First-principles data

Q: What does r2SCAN+rVV10+SOC give for Pd2AgCu3 in P4/mmm?
A: The formation energy is -0.1 eV/atom.

Task: estimate the DFT-HSE06 result for Ti2C in P-3m1.
Answer: formation energy -0.8 eV/atom